DFT results

crystal; space group; functional; mean free path of electrons at 300 K in r2SCAN [nm]
YB2C2; #127; phonons alone in r2SCAN, at 300 K; 9.9
LuMg2; #227; phonons alone in r2SCAN, at 300 K; 6.4